CaPdH2 (P4/mmm) by DFT-PBEsol -> mean atomic volume 11.7 Å3/atom